* Lu2Ru2O7 (Fd-3m): DFT (r2SCAN) 300 K volume 11.66 Å^3/atom, ρ(300 K) 8.59 g/cm^3, static-lattice bulk modulus 216 GPa, modulus of hydrostatic compression at a temperature of 0 K 211 GPa, modulus of hydrostatic compression at a temperature of 300 K 208 GPa, heat capacity C_p at 300 K 217 J/(mol K)